DFT results

Task: estimate the HSE06 result for a F_Te center in defect chalcopyrite ZnGa₂Te₄ (space group No. 82).
Answer: (−/+) level relative to the valence band maximum 1.06 eV and (−/+) level's depth below the conduction band minimum 0.74 eV